Simulation summary

Cu2Ti (space group No. 227) by hybrid DFT (HSE06) (remark: another spin order may be lower) -> magnetic moment 2.39 μB per formula unit